Calculated properties

1. K₃Al₂As₃O₁₂ [No. 33]: r²SCAN E_hull 9 meV/atom, crystal binding energy relative to isolated atoms 4.73 eV atom⁻¹, crystal density 2.91 g/cc
2. InNi₂Pr [No. 51]: r²SCAN volume 18.9 Å3/atom
3. La2RhIn3 [Pmm2]: r²SCAN bulk resistivity times mean free path along the axis where the product is largest 37.1 ×10⁻¹⁶ Ω m²
4. BiBaLiS₃ [No. 11]: r2SCAN shifted to the HSE06 gap with spin–orbit coupling principal refractive index at 589 nm (28° from a) 3.02, principal index of refraction at λ = 589 nm with vibration direction 43° from c 3.22, refractive index at 589 nm for light polarized along b 3.32
5. PtLa [No. 63]: PBEsol with spin–orbit coupling ρ(300 K) 19.0 micro-ohm cm
6. BeZnS₂ [No. 29]: r²SCAN K0 87 GPa
7. Ru₄FeSr₁₀O₂₀ [No. 87]: r2SCAN+U EFG Vzz (Fe) -3.26 ×10²¹ V/m², EFG asymmetry parameter η at the Fe site 0.00, EFG Vzz (Ru) 3.86 ×10²¹ V/m², EFG asymmetry parameter η at the Ru site 0.59, Ru quadrupolar coupling magnitude 42.9 MHz, Ru NQR frequency ν_NQR (highest line) 12.1 MHz
8. H₃CuZnO₃Cl [No. 11], neutral H monovacancy (V_H) (site 1 of 2), 36-atom supercell: PBEsol+DMFT maximum dynamically screened moment of a d shell in the paramagnetic state 0.863 Bohr magnetons, instantaneous d-shell moment (maximum over sites) 0.941 Bohr magnetons
9. P2₁/m HfSe₃(001) with a P6₃/mmc ZrNi₃(0001) overlayer: r2SCAN+rVV10 minimum interfacial distance 2.32 Å, interfacial dipole energy -0.12 eV
10. Ga₄Te₃Se [No. 156]: LDA K0 30 GPa
11. PaCrCoO₆ [No. 2]: r2SCAN+U shifted to the HSE06 gap principal index of refraction at λ = 589 nm with vibration direction 15° from c 2.43, principal refractive index at 589 nm (56° from a) 2.64, refractive index at 589 nm in a direction 33° from the b axis 2.66
12. YMg2PaS6 [R3]: HSE06 theoretical band gap Eg 3.21 eV
13. Pd₂GdSi₂ [No. 139], -3% [001] uniaxial strain: optPBE-vdW net spin moment 1.41 μB per atom
14. Be₂₂Tc [No. 227]: r²SCAN mean Bader effective charge QB of Tc -6.83 e
15. Ga₂Ti₃Hf [No. 26]: PET-OMAD-S (machine-learned potential) K0 114 GPa
16. RhK₆F₁₂ [No. 2]: r²SCAN separation of the two highest valence bands in the VBM spin channel 0.00 eV, splitting between the highest spin-up and highest spin-down valence states 0.27 eV
17. Lu₆Ge₄O₁₇ [No. 13], antisite Ge on the Lu sublattice (Ge_Lu), 4g site at (0.33, 0.41, 0.69): r2SCAN with HSE06 band edges (remark: further charges may be stable) transition level ε(+/-) measured from the VBM 3.54 eV, transition level ε(+/-) measured down from the CBM 1.84 eV
18. Ca2Pt2AsP [Pmc21]: r²SCAN formation energy from the elements -1.25 eV atom⁻¹
19. RuBiF₆ [No. 148]: r²SCAN E_hull 69 meV/atom, crystal binding energy relative to isolated atoms 3.90 eV atom⁻¹, crystal density 5.83 g/cc, SOC-corrected formation energy -2.072 eV atom⁻¹
20. Ti4ZnAlN2 [P-6m2]: PET-OMat-S (machine-learned potential) formation energy from the elements -1.13 eV atom⁻¹
21. CrCuSrTe₃ [No. 11]: r2SCAN+rVV10 5p orbital population per Te atom (occupied states) 4.8, tellurium 5p band centre (filled states only, valence band top at zero) -3.27 eV
22. In₃Zn₃Ti₂ [No. 47]: r²SCAN ε2 at 0.5 eV excluding the intraband (Drude) term 11, ε2 at 0.75 eV excluding the intraband (Drude) term 11, ε2 at 1 eV excluding the intraband (Drude) term 14, ε2 at 1.25 eV excluding the intraband (Drude) term 17, ε2 at 1.5 eV excluding the intraband (Drude) term 22, ε2 at 2 eV excluding the intraband (Drude) term 22
23. Ag₃SeF₈ [No. 21]: r²SCAN 4d orbital population per Ag atom (occupied states) 9.7, band center ε_4d − EF of occupied Ag states -1.87 eV, 4p orbital population per Se atom (occupied states) 1.7, band center ε_4p − EF of occupied Se states -7.37 eV, 2p orbital population per F atom (occupied states) 5.5, band center ε_2p − EF of occupied F states -4.36 eV
24. Mn2PaO6 [I4/mmm]: r2SCAN+U R(450 nm) 21 %, R(550 nm) 23 %, R(633 nm) 22 %, R(650 nm) 24 %